First-principles data

Formula, Symmetry, Case, Method, Result
orthorhombic AgCd2GaTe4, Pmn21, -, r2SCAN+D4, ΔHf -0.42 eV per atom
scheelite-type BaWO4, I41/a, "(001) surface, ending in 2 O over BaW", DFT (r2SCAN), surface energy σ 0.45 J/m²
tetragonal La2Co5AlB2, P4/mbm, -, DFT (r2SCAN), ΔHf -0.11 eV per atom
monoclinic TaCo5, C2/m, -, SOGGA, ΔHf -0.08 eV per atom
orthorhombic Am2O(PO4)2, Cmce, -, DFT (r2SCAN), americium 6d occupation number per atom 1.3; Am 6d-band center vs. VBM (occupied states) -3.75 eV; americium 5f occupation number per atom 5.8; Am 5f-band center vs. VBM (occupied states) -1.15 eV; phosphorus 3p occupation number per atom 1.0; P 3p-band center vs. VBM (occupied states) -5.48 eV
monoclinic CaLaZnSbO6, Cm, -, HISS+SOC, θD from elastic constants 448.0 K
orthorhombic CuAl, Cmcm, -, DFT (r2SCAN), unscreened plasma energy ħω_pl 8.2 eV; Fermi velocity vF (rms) 1.20 ×10⁶ m/s; N(EF) for both spins 0.24 per eV per atom; total e–ph coupling constant 0.31; transport electron-phonon coupling constant 0.32; phonon energy at which the cumulative transport electron-phonon coupling reaches half its total 14 meV
hexagonal ZrV6Sn6, P6/mmm, -, DFT (r2SCAN), bare plasma frequency ωpl 2.21 eV; √⟨v_F²⟩ 2.86 ×10⁵ m/s; resistivity–mean free path product (ρλ) 31.5 ×10⁻¹⁶ Ω m²; minimum plasma frequency 2.17 eV; maximum plasma energy ħω_p 2.28 eV; ρ × λ (best axis) 31.2 ×10⁻¹⁶ Ω m²